Computed values

Crystal  Functional  Remark  Result
Ir(001) on BaO-ended BaSnO3(001) (cubic perovskite structure)  r2SCAN+rVV10  the interface didn't stay intact; this method failed a lab check: a work of adhesion's change between two substrates  work of separation 1.00 J/m²; work of adhesion (at most twice the metal's surface energy) 1.00 J/m²; contact angle 136 degrees
I4/mmm WSi2(001) on I-42d CuPN2(101)  r2SCAN+rVV10  this method failed a lab check: work of separation  work of separation 2.86 J/m²
Mo(110) on top of PbWO<sub>4</sub>(001)  r2SCAN+rVV10  this method failed a lab check: a work of adhesion's change between two substrates  work of separation 1.50 J/m²; work of adhesion (at most twice the metal's surface energy) 1.50 J/m²; contact angle 124 degrees
TiIr<sub>3</sub>(111) on top of ZrRh<sub>3</sub>(111)  r2SCAN+rVV10  -  work of separation 5.65 J/m²; shortest distance across 2.70 Å; contact potential 0.498 eV
CaF<sub>2</sub>(111) on top of GaAs(111)B, fit 2  r2SCAN+rVV10  -  work of separation 0.545 J/m²; shortest distance across 1.88 Å; interface dipole -0.562 eV
P63mc CdSe(10-10) on C2/c Y2SiO5(10-1)  r2SCAN+rVV10  -  work of separation 0.65 J/m²; shortest distance across 2.22 Å; interface dipole 0.42 eV
TaB(010) on top of WC(10-10)  r2SCAN+rVV10  -  work of separation 5.83 J/m²; shortest distance across 2.02 Å; contact potential -1.03 eV
BeO(11-20) on top of CaS(100)  r2SCAN+rVV10  -  work of separation 0.391 J/m²; shortest distance across 2.36 Å; interface dipole 0.141 eV
P63mc InN(11-20) on Fm-3m KH(110)  r2SCAN+rVV10  -  work of separation 1.12 J/m²; shortest distance across 1.91 Å; interface dipole 3.08 eV
Ag<sub>2</sub>SO<sub>4</sub>(001) on top of BaSnO<sub>3</sub>(100), fit 3  r2SCAN+rVV10  -  work of separation 0.953 J/m²; shortest distance across 2.14 Å; interface dipole 0.909 eV
GaSb(100) on top of ZrS<sub>2</sub>(0001)  r2SCAN+rVV10  -  work of separation 0.32 J/m²; shortest distance across 2.46 Å; interface dipole -0.82 eV
CaHI(001) on top of Ba<sub>3</sub>In<sub>2</sub>O<sub>6</sub>(001)  r2SCAN+rVV10  -  work of separation 0.277 J/m²; shortest distance across 3.74 Å; interface dipole -0.0235 eV